Computed values

At the r2SCAN+U level, LiCo2TeO6 (Fdd2) shows a unit cell volume (80 atoms) of 853.6 Å³ and a volume per atom of 10.67 Å³.
At the rVV10 level, C5FeO5 (C2/c) shows a unit cell volume (44 atoms) of 666.7 Å³ and a volume per atom of 15.15 Å³.
At the TM level, Hf2PtAl3 (Cmmm) shows a unit cell volume of 202.8 Å³ and a number of atoms in the cell of 12.
According to r2SCAN+rVV10, Sr3Sn2S7 (Pbam) has a unit cell volume (Z = 2) of 582.7 Å³ and a volume per atom of 24.28 Å³.
According to DFT-PBE, CsBa2AsBr2 (Amm2) has a unit cell volume (12 atoms) of 505.7 Å³.
According to r2SCAN+rVV10, Rh3Ga2Pb (P6/mmm) has a unit cell volume (Z = 1) of 104.8 Å³.
According to DFT-HSE06, ScTi2B6 (P6/mmm) has a unit cell volume (Z = 2) of 159.7 Å³.
According to DFT-PBEsol, KLi2AsO4 (I-42m) has a unit cell volume (Z = 2) of 197.7 Å³.
At the DFT-r2SCAN level, LaMnO3 (Imma) shows a unit cell volume of 239.6 Å³ and a number of atoms in the cell of 20.
At the MACE-MPA-0 (machine-learned potential) level, β-WP2 shows a unit cell volume of 175.2 Å³ and a number of atoms in the cell of 12.
At the PET-OMat-S (machine-learned potential) level, CsRbNiO2 (Cmcm) shows a unit cell volume (20 atoms) of 509.0 Å³ and a volume per atom of 25.45 Å³.
At the DFT-PBEsol level, zircon LuVO4 shows a unit cell volume (24 atoms) of 303.2 Å³.
According to DFT-PBEsol, MgSiN2 (P3m1) has a unit cell volume (Z = 1) of 43.47 Å³.
According to DFT-r2SCAN, CeTcIrSi2 (I-4m2) has a unit cell volume (Z = 2) of 173.9 Å³.
According to DFT (LDA), Sn4C3Ge (Pmm2) has a unit cell volume (Z = 1) of 143.0 Å³ and a volume per atom of 17.87 Å³.
At the N12 level, HfPdBi (P-62m) shows a unit cell volume (9 atoms) of 183.6 Å³ and a volume per atom of 20.40 Å³.
At the BEEF-vdW level, MgAu2Sn (P4/mmm) shows a unit cell volume (Z = 1) of 82.80 Å³ and a volume per atom of 20.70 Å³.
At the BLYP level, InAlN2 (R3m) shows a unit cell volume (hexagonal axes) of 163.6 Å³ and a number of formula units Z of 3.
According to DFT-PBE, HfW2O8 (P-3m1) has a unit cell volume of 198.6 Å³ and a number of atoms in the cell of 11.
At the DFT-r2SCAN level, NdMnCo3B (P6/mmm) shows a unit cell volume (Z = 2) of 161.0 Å³ and a volume per atom of 13.42 Å³.
According to r2SCAN+U+rVV10, KTiCl3 (C2/c) has a unit cell volume of 507.2 Å³, a number of formula units Z of 4 and a volume per atom of 25.36 Å³.
According to DFT-r2SCAN, Li2Ca6Tl (P-62m) has a unit cell volume (Z = 1) of 323.5 Å³.
According to DFT-PBEsol, cubic SrSnO3 (Pm-3m) has a unit cell volume (Z = 1) of 67.12 Å³.
At the r2SCAN+SOC level, RuAl7 (P4/mmm) shows a unit cell volume of 120.5 Å³ and a number of formula units Z of 1.
According to PET-OMat-S (machine-learned potential), Zn2CrAl3O8 (R-3m) has a unit cell volume (hexagonal axes, Z = 3) of 421.6 Å³.
According to SevenNet-0 (machine-learned potential), BaCa2Zn11 (Immm) has a unit cell volume (Z = 2) of 557.8 Å³.
At the DFT-PBEsol level, Ta5MoN6 (Imm2) shows a unit cell volume (Z = 2) of 266.8 Å³.
According to DFT-HSE06, Pb3Sn2Se2Te3 (R3m) has a unit cell volume (hexagonal axes, 30 atoms) of 943.9 Å³.
According to SevenNet-0 (machine-learned potential), GaSb (Fm-3m) has a unit cell volume of 194.6 Å³ and a number of atoms in the cell of 8.
According to r2SCAN+D4, Ca2MgO3 (Immm) has a unit cell volume of 147.2 Å³ and a number of formula units Z of 2.
At the DFT-HSE06 level, Y4CuS3 (Cmmm) shows a unit cell volume of 343.7 Å³ and a number of atoms in the cell of 16.
At the DFT (LDA) level, CSn2 (Imma) shows a unit cell volume of 237.1 Å³, a number of formula units Z of 4 and a volume per atom of 19.76 Å³.